Simulation summary

DFT (r2SCAN) gives Ir9Ru2Co (P4/mmm, no. 123) an E_above_hull of 9 meV atom⁻¹, a cohesive energy per atom of 6.81 eV/atom, a DOS(E_F) of 0.71 per eV per atom, a bare linear specific-heat coefficient γ_b of 20.0 mJ/(mol K²), a mass per unit volume of 19.87 g/cm3 and a spin-orbit-corrected formation energy per atom of -0.034 eV/atom.
r2SCAN+rVV10 predicts that beta-tellurium dioxide (TeO2) has a 50 K vibrational entropy of 8.1 J/(mol K), a 100 K vibrational entropy of 21.6 J/(mol K), a 200 K vibrational entropy of 47.7 J/(mol K), a 298 K vibrational entropy of 69.3 J/(mol K), a 600 K vibrational entropy of 114.6 J/(mol K) and a 1000 K vibrational entropy of 151.2 J/(mol K). In the lab, it shows a standard entropy of 16.8 cal/(mol K) (tellurite, orthorhombic, 298 K).
DFT (r2SCAN) gives Sn8Pd2Sb (P1, no. 1) an E_above_hull of 130 meV atom⁻¹, a cohesive energy per atom of 3.41 eV/atom, a DOS(E_F) of 0.36 per eV per atom, a bare linear specific-heat coefficient γ_b of 9.3 mJ/(mol K²), a mass per unit volume of 7.43 g/cm3 and a spin-orbit-corrected formation energy per atom of -0.054 eV/atom.
PBEsol+DMFT gives a (110) slab of dicobalt silicide (Co2Si) (Pnma, no. 62) (film thickness 4.4 Å) a linear specific heat coefficient γ of 32.07 mJ/(mol K²).